BiInSnCl₆ in P3̄1c
functional: r2SCAN+rVV10
EFG Vzz (Bi): 2.47 ×10²¹ V/m²
asymmetry parameter of the electric field gradient at Bi: 0.00
magnitude of the Bi quadrupole coupling constant: 25.2 MHz
Bi NQR frequency ν_NQR (highest line): 4.19 MHz
EFG Vzz (In): 0.71 ×10²¹ V/m²
asymmetry parameter of the electric field gradient at In: 0.00

BaCd₂ in Imma
functional: MACE-MPA-0 (machine-learned potential)
incompressibility: 22 GPa

Ta5S8 in C2/m, (201) surface, ending in Ta over S
functional: r2SCAN+rVV10
scalar surface stress ½ Tr f (positive if tensile): 0.5 N/m

non-crystalline 45.4La₂O₃-46.2SiO₂-8.5Al₂O₃ (mol%)
functional: r2SCAN+rVV10
remark: a learned potential made the glass
average Born dynamical charge of aluminum: 2.70 e
average Born dynamical charge of lanthanum: 4.01 e
average Born dynamical charge of oxygen: -2.19 e
average Born dynamical charge of silicon: 3.11 e

RhCoHgAl in F4̄3m
functional: PBEsol
elastic stiffness constant C12: 164.1 GPa
elastic stiffness constant C44: 53.89 GPa
ν_VRH: 0.394
polycrystalline P-wave velocity: 4.579 km/s
vt (polycrystal): 1.914 km/s
Debye temperature derived from elastic moduli: 266.1 K

non-crystalline 56ZnO-30GeO₂-14WO₃ (mol%)
functional: r2SCAN+rVV10
remark: a learned potential made the glass
average Born dynamical charge of germanium: 3.40 e
average Born dynamical charge of oxygen: -1.89 e
average Born dynamical charge of tungsten: 5.06 e
average Born dynamical charge of zinc: 2.24 e

KCuFe(PO₄)₂ in P2₁/c
functional: HSE06
highest Fe on-site moment magnitude within atom-centered spheres: 4.07 μ_B
highest Cu on-site moment magnitude within atom-centered spheres: 0.76 μ_B

Rb₂NaTlCl₆ in P2₁/c
functional: r2SCAN+rVV10
centroid of the occupied Cl 3p PDOS (E_VBM = 0): -0.83 eV